Compound & Symmetry & Case & Method & Remark & Result & measured \\
\hline
ThCN & C2/m & hole carriers & HSE06+SOC & - & Seebeck coefficient at 600 K (doping 1e+18 per cm³) 680 μV/K; Seebeck coefficient at 600 K (doping 1e+19 per cm³) 482 μV/K; Seebeck coefficient at 600 K (doping 1e+20 per cm³) 284 μV/K; Seebeck coefficient at 600 K (doping 1e+21 per cm³) 94 μV/K & - \\
CrAg5 & Cmmm & - & DFT (r2SCAN) & - & net magnetic moment 0.0 μB/atom & - \\
Li3Ba2NbN4 & C2/c & - & hybrid DFT (HSE06) & - & volume 15 Å³/atom & - \\
Li3SrMnN3 & R-3 & - & DFT (r2SCAN) & - & field gradient Vzz (N) -1.06 ×10²¹ V/m²; field gradient's asymmetry (N) 0.47; quadrupole coupling size (N) 0.524 MHz; highest NQR line (N) 0.455 MHz & - \\
Ca2Pd2Al & Immm & - & DFT (r2SCAN) & - & field gradient Vzz (Ca) -2.40 ×10²¹ V/m²; field gradient's asymmetry (Ca) 0.46; quadrupole coupling size (Ca) 2.37 MHz; highest NQR line (Ca) 0.496 MHz; field gradient Vzz (Pd) -10.9 ×10²¹ V/m²; field gradient's asymmetry (Pd) 0.46 & - \\
SrSe (strontium monoselenide) & R3m & - & r²SCAN+rVV10 & - & calculated band gap 2.7 eV & SrSe (NaCl type, Fm-3m): optical gap = 3.73 eV (300 K, absorption edge) \\
SrAg2Te2 & P-3m1 & - & rev-vdW-DF2 & doubtful: the cell is unstable against strain in DFT & elastic constant C11 58.23 GPa; elastic constant C12 40.83 GPa; elastic constant C13 33.05 GPa; elastic constant C33 60.36 GPa; elastic constant C44 -22.82 GPa & - \\
NaBO2 & R-3c & - & DFT (r2SCAN) & - & density 2.54 g/cm³; cohesive energy 5.67 eV/atom & density = 2464 kg/m³ (298 K) \\
CsPb2NiCl8 & P-1 & - & hybrid DFT (HSE06) & - & calculated band gap 0.1 eV & - \\
ZrTi2W & P4/mmm & - & DFT (r2SCAN) & - & interband ε2 (3 eV) 16; interband ε2 (5 eV) 13 & - \\
YCuZnAl & R3m & on the lattice of CaCuZnAl & hybrid DFT (HSE06) & - & density of states within about 0.2 eV of the Fermi level 0.414 states/eV per atom; mean Fermi velocity 6.337 10⁵ m/s & - \\
LaLuSi2O7 & C2 & on the lattice of YLuSi2O7 & DFT (r2SCAN) & - & lowest optical phonon at the zone centre (negative if imaginary) 46.65 cm⁻¹; mean electronic relative permittivity 3.211; long-wavelength refractive index (mean over directions) 1.792 & - \\
(001) RuPt2 surface & I4/mmm & 11.7-Å-thick slab & rev-vdW-DF2 & - & work function 5.8 eV & - \\
AuInP2 & C2/m & - & DFT (r2SCAN) & - & interband ε2 (3 eV) 12; interband ε2 (5 eV) 9.1 & - \\
HgZn3S2Se2 & Cmm2 & - & MACE-MPA-0 (machine-learned potential) & - & shear modulus (Hill average) 23.20 GPa; Young's modulus (Hill average) 61.25 GPa; Poisson's ratio (Hill average) 0.320; longitudinal speed of sound in a polycrystal 4.008 km/s; transverse speed of sound in a polycrystal 2.062 km/s; elastic Debye temperature 239.9 K & - \\
K3Ce3US8 & R-3m & - & r²SCAN+rVV10 & - & formation energy -2.1 eV/atom & - \\